Calculated properties

RbK₅I₆ [C2/m, No. 12] was studied in r²SCAN+rVV10, where its average net Bader charge per Rb atom equals 0.81 e, its average net Bader charge per K atom equals 0.83 e and its average net Bader charge per I atom equals -0.83 e.